DFT results

compound; symmetry; system; functional; remark; result; lab value
zinc monoxide (ZnO); F-43m; -; r²SCAN+rVV10; -; "modulus of rigidity 39 GPa; Young's modulus E 108 GPa"; ZnO (P63mc): shear modulus = 47 GPa, Young's modulus = 120 GPa (303 K)
nickel tantalate (NiTa2O6); Cmmm; -; r²SCAN; "not the ground state; doubtful"; effective mass of electrons 0.87 m₀; -
C12H14ClN5O4; P-1; -; r²SCAN+SOC; -; "VB spin splitting 0.00 meV; valence-band spin-splitting coefficient α 0.00 eV Å; spin-splitting energy ΔE (CB) 0.00 meV; CB spin-splitting coefficient α 0.00 eV Å"; -
Pd2B; Pnnm; -; MVS; -; density of states within about 0.4 eV of the Fermi energy 0.255 states/eV per atom; -
BiInO3; Pcca; electrons; HSE06+SOC; -; "highest power factor normalised by the relaxation time at room temperature 2.4 ×10¹⁰ W/(m K² s); highest power factor normalised by the relaxation time at 600 K 6.7 ×10¹⁰ W/(m K² s); highest power factor normalised by the relaxation time at 900 K 12 ×10¹⁰ W/(m K² s)"; -
ferroelectric orthorhombic hafnium(IV) oxide; -; scandium–scandium complex (Sc_Hf–Sc_Hf); r²SCAN; -; (0/2−) level relative to the valence band maximum 0.46 eV; -
La2NiPdGe4; Amm2; -; r²SCAN; -; "L* 74; CIE 1976 a* coordinate -1; CIE b* 2; colour coordinate C* (CIELAB) 3"; -
Co2MnGa; P4/mmm; -; r²SCAN; -; "plasma energy ħω_p 3.68 eV; root-mean-square Fermi velocity 3.01 ×10⁵ m/s; ρ·λ 12.3 ×10⁻¹⁶ Ω m²; ω_p,min 3.49 eV; maximum plasma frequency 4.02 eV; resistivity–mean free path product along the best axis 10.2 ×10⁻¹⁶ Ω m²"; -
NiTi(PO4)2; R3; -; r²SCAN+U; -; effective mass of electrons 25.00 m₀; -
C18H26MgN8O10S2; P-1; -; r²SCAN+rVV10 shifted to the HSE06 gap; -; "long-wavelength limit of the optical refractive index n_∞ 1.72; high-frequency dielectric constant ε_∞ 2.95; n at 589 nm 1.75; optical anisotropy Δn in the long-wavelength limit 0.314; birefringence at 589 nm 0.348; V_d 26"; -
pseudo-hollandite RbCr5Se8; -; -; r²SCAN; -; "B/G 1.65; longitudinal sound velocity v_L 4.22 km s⁻¹; transverse acoustic velocity 2.44 km s⁻¹; mean sound velocity v_m 2.71 km s⁻¹; Debye temperature θ_D 288 K; minimum phonon thermal conductivity 0.64 W/mK"; -
ZnAl2GeN4; Pmn21; temperature: 900, bands: hse06, carriers: electrons, doping: 19; strained cells' stresses (r²SCAN); -; longitudinal (P-wave) modulus fed into AMSET 355 GPa; -
FrCs3H4O4; P1; P1 order with 45% unlike pairs; r²SCAN; -; energy relative to the P1 ordering with 50% unlike pairs -0.177 meV/atom; -
TaNiB; Cmcm; (001) facet, 7.6 Å film; SG4; -; electron work function 4.31 eV; -
Sr2Rh3Ga; R-3m; -; r²SCAN; -; incompressibility 103 GPa; -
Zr5CBi3; P63/mcm; -; r²SCAN; -; "450 nm reflectance 50 %; 550 nm reflectance 51 %; 633 nm reflectance 54 %; 650 nm reflectance 54 %"; -